Calculated properties

With r²SCAN+U, we obtain for LiMgNiO₄Sc (P4/mmm) a unit cell volume of 150.9 Å³, a number of formula units Z of 2 and a volume per atom of 9.430 Å³.